Simulation summary

Na2CoVO4 (Pc) by r2SCAN → magnetic moment 2.0 μB/formula unit
Al2 Cd1 N4 Si1 (Pmn21) by r²SCAN+rVV10 → net magnetic moment 0.00 μB per formula unit
FeAl (Pm-3m) by PBEsol (remark: other calculations of this phase find no net moment) → net moment 0.70 μB/formula unit
Co1 Rh1 Zr2 (Pmc21) by r2SCAN → net moment per formula unit 0.00 μB
Ca1 N3 Nb1 Sr2 (Cmcm) by r2SCAN → total magnetic moment 0.00 μB/formula unit
Al1 Ca1 Fe3 Zn1 (P2/m) by r²SCAN+rVV10 (remark: another spin order may be lower) → net magnetic moment 7.46 μB per formula unit
Fe12 Ga1 Sn1 (P2/m) by vdW-DF2 (remark: another spin order may be lower) → magnetic moment 25.96 μB per formula unit
Ge3 O12 W2 (R-3c) by r2SCAN → magnetic moment 0.00 μB/formula unit
PuSe (Pm-3m) by HSE06 (remark: another spin order may be lower) → total magnetic moment 6.0 μB/formula unit
In1 Po1 Tl1 (P3m1) by r²SCAN+rVV10 → net moment per formula unit 0.00 μB
As4 Ge3 Pt7 Ti6 (R3) by r2SCAN → total magnetic moment 0.00 μB/formula unit
C4 Cu1 N4 Ni1 (Cmcm) by r²SCAN+D3(BJ) (remark: other calculations of this phase find no net moment) → net magnetisation per formula unit 1.0 μB
MoS4 (P1) by r²SCAN+rVV10 → net moment per formula unit 0.00 μB
Br1 Cd1 Cl5 Fr2 Mn1 (Cm) by HSE06 (remark: another spin order may be lower) → net magnetic moment 5.0 μB/formula unit
Al1 P1 (Cmc21) by HSE06 → total magnetic moment 0.00 μB per formula unit
Cr1 W4 (I4/m) by r2SCAN → net magnetisation per formula unit 0.00 μB